Calculated properties

According to r2SCAN meta-GGA, monoclinic Al2Hg5 (C2/c) has a cell volume V of 650.0 Å³ and a number of formula units Z of 4. According to r2SCAN+rVV10, trigonal Sn2Ir2Zn (P-3m1) has a volume of the unit cell of 89.40 Å³ and a number of atoms in the cell of 5. According to HSE12s, tetragonal NiRhZn4 (I4/mmm) has a cell volume of 192.3 Å³ and a number of atoms in the cell of 12. At the DFT-LDA level, trigonal ZnAs2 (P-3m1) shows a unit cell volume of 54.02 Å³ and a number of formula units Z of 1. At the r2SCAN+rVV10 level, monoclinic NbTe3I (C2/c) shows a unit cell volume (40 atoms) of 1344 Å³ and a volume per atom of 33.60 Å³. According to DFT (PBEsol), half-Heusler SnPdHf has a cell volume V (Z = 4) of 249.0 Å³ and a volume per atom of 20.75 Å³. According to r2SCAN meta-GGA, scheelite-type VScO4 has a cell volume of 249.9 Å³ and a number of atoms in the cell of 24. According to r2SCAN meta-GGA, Mn4GaGe (P-6m2) has a conventional cell volume (6 atoms) of 86.70 Å³. At the SevenNet-l3i5 (machine-learned potential) level, galena (PbS) (Fm-3m) shows a volume of the conventional unit cell (8 atoms) of 217.0 Å³. According to r2SCAN meta-GGA, tetragonal ZnPdRhV (P4mm) has a unit cell volume (4 atoms) of 55.36 Å³. At the DFT (PBE) level, tetragonal Pt3IrSi4 (I4mm) shows a unit cell volume of 233.0 Å³, a number of atoms in the cell of 16 and a volume per atom of 14.56 Å³. At the r2SCAN+rVV10 level, trigonal ZnMg5STe5 (P3m1) shows a cell volume V of 366.4 Å³, a number of formula units Z of 1 and a volume per atom of 30.53 Å³.